Computed values

ordered CuS0.5Te0.5 (space group P-4m2) was studied in r2SCAN meta-GGA, where its lowest zone-centre optic mode frequency (negative when imaginary) equals 75.97 cm-1.
Within SevenNet-l3i5 (machine-learned potential), MoCr6Nb (space group P4/mmm) is found to have a lowest zone-centre optic mode frequency (negative when imaginary) of 137.3 cm-1.
Hg4MgSTe4 (space group Imm2) (-3% uniaxial strain along [001], other dimensions held) was studied in MACE-MPA-0 (machine-learned potential), where its lowest zone-centre optic mode frequency (negative when imaginary) equals 16.84 cm-1.
Within DFT (PBEsol), ordered Cd0.6Mg0.4Se (space group R3m) (+3.6% shear strain between [1-100] and [11-20]) is found to have a lowest zone-centre optic mode frequency (negative when imaginary) of 24.86 cm-1.
Within rVV10, HfSn4Se9Te (space group P3m1) is found to have a lowest zone-centre optic mode frequency (negative when imaginary) of 11.99 cm-1.
Within HSE06 hybrid DFT, ZnPt2Rh (space group Cmmm) (-3% biaxial strain in the (001) plane) is found to have a lowest zone-centre optic mode frequency (negative when imaginary) of 80.32 cm-1.
Within PET-MAD-S 1.6 (machine-learned potential), Mo2ScInO8 (space group P-3m1) is found to have a lowest zone-centre optic mode frequency (negative when imaginary) of 17.67 cm-1.
Within DFT (PBEsol), FeSc5Se6 (space group P-31m) (remark: not the ground state) is found to have a lowest zone-centre optic mode frequency (negative when imaginary) of -43.24 cm-1.